Q: What does r²SCAN give for Pd5Te in C2/m?
A: The mean Bader basin volume (Pd) is 15.8 Å³ and the mean Bader basin volume (Te) is 17.7 Å³.

Task: estimate the r²SCAN result for Ti5IrGa2 in I4/mmm.
Answer: mean Bader basin volume (Ti) 11.5 Å³, mean Bader basin volume (Ir) 26.8 Å³ and mean Bader basin volume (Ga) 19.7 Å³

Task: estimate the r2SCAN+U result for the sodium nickel fluoride Na4NiF6 in R-3c, rhombohedral.
Answer: mean Bader basin volume (Na) 8.3 Å³, mean Bader basin volume (Ni) 8.3 Å³ and mean Bader basin volume (F) 15.2 Å³

Q: What does r²SCAN give for intermetallic Co3Ga in I4/mmm, tetragonal?
A: The mean Bader basin volume (Co) is 11.5 Å³ and the mean Bader basin volume (Ga) is 11.9 Å³.

Task: estimate the r2SCAN+rVV10 result for the rubidium lithium neptunium sulfide Rb2LiNpS4 in P2/m, monoclinic.
Answer: mean Bader basin volume (Rb) 26.8 Å³, mean Bader basin volume (Li) 4.0 Å³, mean Bader basin volume (Np) 18.5 Å³ and mean Bader basin volume (S) 32.4 Å³

Task: estimate the r²SCAN result for Na4LiNp3N8 in R-3m.
Answer: mean Bader basin volume (Na) 8.9 Å³, mean Bader basin volume (Li) 3.7 Å³, mean Bader basin volume (Np) 15.3 Å³ and mean Bader basin volume (N) 17.0 Å³

Q: What does r²SCAN give for intermetallic Y2Co2In3 in C2/m, monoclinic?
A: The mean Bader basin volume (Y) is 17.1 Å³, the mean Bader basin volume (Co) is 19.4 Å³ and the mean Bader basin volume (In) is 25.0 Å³.

Q: What does r²SCAN give for NaGaSe2O6 in Pnma, orthorhombic?
A: The mean Bader basin volume (Na) is 9.2 Å³, the mean Bader basin volume (Ga) is 7.0 Å³, the mean Bader basin volume (Se) is 14.6 Å³ and the mean Bader basin volume (O) is 14.1 Å³.

Task: estimate the r²SCAN result for the iron gallium selenide FeGa2Se4 in I-4, tetragonal.
Answer: mean Bader basin volume (Fe) 14.8 Å³, mean Bader basin volume (Ga) 14.7 Å³ and mean Bader basin volume (Se) 31.8 Å³

Task: estimate the r²SCAN result for intermetallic V2IrPd in Pmmn, orthorhombic.
Answer: mean Bader basin volume (V) 9.8 Å³, mean Bader basin volume (Ir) 19.9 Å³ and mean Bader basin volume (Pd) 16.6 Å³

Q: What does r²SCAN give for the yttrium platinum silicide YPtSi2 in Immm, orthorhombic?
A: The mean Bader basin volume (Y) is 14.8 Å³, the mean Bader basin volume (Pt) is 24.4 Å³ and the mean Bader basin volume (Si) is 16.4 Å³.

Q: What does r2SCAN+rVV10 give for C30H44N2O4 in P-1, triclinic?
A: The mean Bader basin volume (C) is 8.9 Å³, the mean Bader basin volume (H) is 6.7 Å³, the mean Bader basin volume (O) is 13.5 Å³ and the mean Bader basin volume (N) is 17.0 Å³.